1. CaSiP₂ (I4̄2d), (110) slab, P termination above CaSi, from the bulk band edges: HSE surface EA 2.41 eV
2. Ag2Al2Te3Se (C2), (001) surface, ending in Te over Al, from the bulk band edges: HSE surface EA 3.79 eV
3. Bi2TeO6 (Cmce), (110) surface, ending in half a plane of TeO2 over O, from the bulk band edges: r²SCAN surface EA 4.86 eV
4. Al₂BP₂As (I4̄m2), (100) slab, slab thickness = 3.6 Å: optB86b-vdW surface EA 3.56 eV